Calculated properties

Within HSE06, chalcopyrite CuGaTe2 (I-42d) (+2% uniaxial strain along [100]) is found to have a c lattice constant of 11.95 Å, a crystal density of 5.796 g/cc, a mean distance to the closest neighbouring atom of 2.614 Å, a shortest center-to-vertex distance in the Te coordination polyhedron of 2.603 Å, a longest center-to-vertex distance in the Te coordination polyhedron of 2.648 Å and an average Poisson strain of -0.663 %. Experiment gives unstrained CuGaTe2 (chalcopyrite, I-42d) a = 6.013, c = 11.92 Å and a density of 5.99 g/cm³.
Within PBEsol+DMFT, Ni2VSi3 (P-4m2) is found to have a calculated bandgap of 0.00 eV.
Within optB88-vdW, B2NP (P3m1) ((10-10) in-plane biaxial strain of +3%, no out-of-plane cell relaxation) is found to have a strain energy Es of 26.97 meV atom⁻¹ and an average in-plane normal stress (+ tensile, − compressive) of 14.82 GPa.
TaNb2Mn3 (I4/mmm) was studied in r²SCAN, where its unit-cell parameter a equals 4.312 Å, its c lattice constant equals 18.30 Å, its crystal density equals 10.38 g/cc and its mean distance to the closest neighbouring atom equals 2.639 Å.